* gamma-manganese tetraphosphide (110), outermost layer a half-occupied layer of P, subsurface P and P, from the bulk band edges: HSE06 surface electron affinity 3.97 eV
* SnCd2SiAs4 (110) [I-4, #82], outermost layer As, subsurface CdSn, from the bulk band edges: HSE06 surface electron affinity 4.33 eV
* gallium vanadate (GaVO4) [Cmcm, #63], (110) surface plane, 13.8 Å thick film: HSE06 surface electron affinity 3.28 eV
* Sr5Mo2N7 [P-1], (001) surface, ending in Mo over N, from the bulk band edges: HSE06 surface electron affinity 1.91 eV
* ZnInScSe3 (010) [P21/m, #11], 7.8 Å thick film: PBEsol surface electron affinity 3.70 eV
* Ca2PN3 (001) [Cmce, #64], 11.2 Å thick film: HSE06 surface electron affinity 1.25 eV
* Al2C3N6 (10-11) [R-3c, #167], outermost layer N, subsurface CN, from the bulk band edges: HSE06 surface electron affinity 4.11 eV
* Be2MgS3 (010) [Cc, #9], outermost layer MgBeS, subsurface S, from the bulk band edges: r²SCAN surface electron affinity 2.68 eV
* CsSH [I4/m], (101) surface, ending in H over CsS2H, from the bulk band edges: r2SCAN+rVV10 surface electron affinity 0.94 eV
* Ga2CuAsSe2 (010) [Cmc21, #36], 6.8 Å thick film: r²SCAN surface electron affinity 3.98 eV
* AgCuIn2S4 [I-42m], (103) surface, ending in half a plane of Ag over S, from the bulk band edges: HSE06 surface electron affinity 4.82 eV
* In2PbS4 (100) [Pnma, #62], outermost layer S, subsurface In, from the bulk band edges: r²SCAN surface electron affinity 4.93 eV
* Sn2Mg2As3P (110) [C2, #5], outermost layer a half-occupied layer of As, subsurface Mg, from the bulk band edges: r2SCAN+rVV10 surface electron affinity 3.48 eV
* Rb2PuO2Cl4 [C2/m], (001) surface, ending in Rb over O, from the bulk band edges: r2SCAN+rVV10 surface electron affinity 5.09 eV
* VBaO3Cl (101) [Pnma, #62], outermost layer Cl, subsurface Ba, from the bulk band edges: HSE06 surface electron affinity 4.10 eV
* CaMo2O4 [Fd-3m], (311) surface, ending in 2 O (out of 3 O) over O, from the bulk band edges: r2SCAN+U surface electron affinity 1.22 eV